Computed values

r2SCAN predicts that cubic elemental sodium (Na) [Im-3m] has a cell volume V (2 atoms) of 75.34 Å³.
SevenNet-0 (machine-learned potential) predicts that hexagonal Ag2 Ba1 [P6/mmm] has a unit cell volume of 92.95 Å³ and a number of atoms in the cell of 3.